First-principles data

DFT-r2SCAN predicts that ZnPtRh2 in I-4m2 has an electric field gradient (EFG) V_zz at zinc nuclei of 0.36 ×10²¹ V/m², an asymmetry parameter η of the Zn EFG tensor of 0.00, an absolute value of the nuclear quadrupole coupling constant of zinc of 1.07 MHz and a frequency of the uppermost Zn NQR line of 0.322 MHz.
DFT-r2SCAN predicts that TaPt2Cu2 in C2/m has an electric field gradient (EFG) V_zz at tantalum nuclei of 19.5 ×10²¹ V/m², an absolute value of the nuclear quadrupole coupling constant of tantalum of 1494 MHz, a frequency of the uppermost Ta NQR line of 320 MHz, an electric field gradient (EFG) V_zz at copper nuclei of -2.43 ×10²¹ V/m² and an asymmetry parameter η of the Cu EFG tensor of 0.76.
DFT-r2SCAN gives Ga4PdIr2Sr in R-3m an electric field gradient (EFG) V_zz at strontium nuclei of -0.40 ×10²¹ V/m², an asymmetry parameter η of the Sr EFG tensor of 0.00, an absolute value of the nuclear quadrupole coupling constant of strontium of 2.94 MHz, a frequency of the uppermost Sr NQR line of 0.491 MHz, an electric field gradient (EFG) V_zz at palladium nuclei of 0.63 ×10²¹ V/m² and an asymmetry parameter η of the Pd EFG tensor of 0.00.
r2SCAN+U predicts that NiLuF6 in C2/m has an electric field gradient (EFG) V_zz at lutetium nuclei of 16.2 ×10²¹ V/m², an asymmetry parameter η of the Lu EFG tensor of 0.11, an absolute value of the nuclear quadrupole coupling constant of lutetium of 1364 MHz, a frequency of the uppermost Lu NQR line of 292 MHz, an electric field gradient (EFG) V_zz at nickel nuclei of 16.4 ×10²¹ V/m² and an asymmetry parameter η of the Ni EFG tensor of 0.04.